Th₂IrAs₂ in P6₃/mmc by r²SCAN -> CIELAB lightness L* 69, color coordinate a* 5, CIE 1976 b* coordinate 3, C* value in CIELAB color space 6
SnGe in P3m1 by PBEsol -> frequency of the lowest Γ-point optical mode (negative values denote imaginary frequencies) 33.74 cm^-1
La3Cu2Ag4 in C2/m by r²SCAN -> reflectance at 450 nm 45 %, reflectance at 550 nm 56 %, reflectance at 633 nm 70 %, reflectance at 650 nm 73 %
W3Ru in Pm-3n by r²SCAN -> g(EF) 1.03 per eV per atom
Ti₃S in Cmcm by MACE-MPA-0 (machine-learned potential) -> frequency of the lowest Γ-point optical mode (negative values denote imaginary frequencies) 125.7 cm^-1
SrMo₂O₅(SeO₃)₂ in P1̄ by r2SCAN+rVV10 -> phonon free energy at 50 K 70 meV atom⁻¹, phonon free energy at 100 K 68 meV atom⁻¹, phonon free energy at 200 K 58 meV atom⁻¹, phonon free energy at 298 K 40 meV atom⁻¹, phonon free energy at 600 K -50 meV atom⁻¹, phonon free energy at 1000 K -225 meV atom⁻¹
ZrN(100)/1L-SnSe₂ contact by r2SCAN+rVV10 (remark: the sheet didn't stay whole) -> rigid work of separation 2.24 J m-2, interlayer distance 2.68 Å, contact work function 2.22 eV, vacuum level (VL) shift due to the added sheet 2.76 eV
rock-salt lithium hydride by r²SCAN -> electron DOS mass mde 1.0 mₑ, conduction-band effective DOS at 300 K 2.7e+19 cm^-3, effective mass of a hole (m*h) 0.50 mₑ, hole DOS mass mdh 3.0 mₑ, valence band effective density of states Nv at 300 K 1.3e+20 cm^-3
behoite (beryllium dihydroxide) by r²SCAN -> ΔE_hull 0.0 meV atom⁻¹, atomization energy per atom 4.66 eV per atom, density 1.97 g cm⁻³; vs measured: cohesive energy 517.98 kcal/mol (single crystal, atomization enthalpy at 298.15 K), density 1.924 g/cm³
bismuth manganese trioxide (BiMnO₃) in Pnma by r2SCAN+U -> net spin moment 0.8 μ_B/atom; vs measured: BiMnO3 (phase not stated): saturation moment per atom 0.72 μB (bulk, low temperature, per perovskite unit cell)
Al₃Te₅ in P2₁/c, (201̄) surface plane by r²SCAN -> surface energy per unit area 0.3 J m-2
MgRhTeO6 in P-31c by r²SCAN -> local magnetic moment on Rh 0.45 μ_B, local magnetic moment on O 0.07 μ_B
Ta₂WO₃ in P4/mmm by r²SCAN -> volume per atom 12 Å³ per atom
TiSi on Si(001), with segregated N by r2SCAN with HSE06 band edges (remark: this method failed its lab check) -> Schottky barrier height for electrons 0.44 eV, Schottky barrier height for holes 0.68 eV
Hf₃ZrC₂ in Pm, +1% [010] uniaxial strain by r²SCAN -> density of states within about 0.2 eV of the Fermi energy 0.566 states/eV per atom, strain-induced change in total energy 1.329 meV atom⁻¹, σ_uniaxial (tensile > 0) 2.208 GPa
CaTiVO5 in C2/c by r2SCAN+U shifted to the HSE06 gap -> calculated onset–gap separation (E_onset − E_gap) 0.43 eV, absorption threshold for vertical transitions at α = 10 μm⁻¹ 3.77 eV, 589 nm absorption coefficient due to k-conserving transitions 0.20 per μm, η_max of an ideal 0.5 μm thick solar cell (direct transitions only) 15.1 %
SrHI₃O₉ in P2₁/c, r²SCAN-relaxed geometry by evGW0 -> calculated band gap Eg 5.6 eV
hexagonal LiZnSb in P63mc by r²SCAN -> average self-force constant of Li 18 N/m, average self-force constant of Zn 80 N/m, average self-force constant of Sb 112 N/m
CoNi₂Si₆ in P3̄m1, (0001) surface plane by RPBE -> H adsorption energy (RPBE) 0.18 eV, S adsorption energy (RPBE) -0.35 eV, RPBE adsorption energy of H relative to that of S 0.53 eV
C₆H₇NO₂ in P1̄ by r2SCAN+rVV10 -> per-atom electron population of the occupied C(2p) states 2.7, centre of gravity of the occupied C 2p states with respect to the top of the valence band -4.67 eV, per-atom electron population of the occupied H(1s) states 0.6, centre of gravity of the occupied H 1s states with respect to the top of the valence band -5.63 eV, per-atom electron population of the occupied O(2p) states 4.8, centre of gravity of the occupied O 2p states with respect to the top of the valence band -3.24 eV
In2SnGeGa2Se6 in Amm2, +2.25% biaxial strain in the (001) plane, other dimensions held by HSE06 -> density of states within about 0.4 eV of the Fermi energy 0.336 states/eV per atom
MnNi₇ in Fm3̄m by r²SCAN -> maximum on-site magnetic moment 3.51 μ_B, spontaneous magnetization 1.16 T, Fermi-level spin polarization magnitude 67 %, E(lowest non-FM order) − E(FM) 87 meV per magnetic atom
Tl₃Pb₂NpSe₆ in C2/m by r2SCAN+rVV10 -> per-atom electron population of the occupied Np(6d) states 2.5, per-atom electron population of the occupied Np(5f) states 3.9, centre of gravity of the occupied Np 5f states with respect to the top of the valence band -0.95 eV, per-atom electron population of the occupied Se(4p) states 4.4, centre of gravity of the occupied Se 4p states with respect to the top of the valence band -1.91 eV
Mg5ZnGa6 in Immm by r²SCAN -> absorption cross section per unit volume of a small sphere in water from 400 to 700 nm 6.9 μm²/μm³, absorption cross section per unit volume of a small sphere in water from 700 to 1350 nm 2.0 μm²/μm³